Computed values

r2SCAN+rVV10 run on BaPtSb2 (space group P2/m) finished: elastic constant (C44) = 28.5 GPa, elastic constant (C55) = 30.0 GPa, elastic constant (C66) = 53.6 GPa, elastic constant (C15) = -11.4 GPa, elastic constant (C25) = -28.9 GPa, elastic constant (C35) = 4.6 GPa
r2SCAN run on Fe2Pd9Te (space group P4/mmm) finished: nearest neighbours (Fe–Pd) = 2.71 Å, nearest neighbours (Pd–Pd) = 2.71 Å, nearest neighbours (Pd–Te) = 2.77 Å
GW (G0W0@r2SCAN) run on MgZn2Sn3O6 (space group Fmm2) finished: theoretical band gap = 2.7 eV
r2SCAN run on Li2Ga2SiS6 (space group Cc) finished: hole mass (harmonic mean over directions) = 0.955 m_e, shear modulus (Hill average) = 22.49 GPa, Young's modulus (Hill average) = 55.66 GPa, Poisson's ratio (Hill average) = 0.237, longitudinal speed of sound in a polycrystal = 4.902 km/s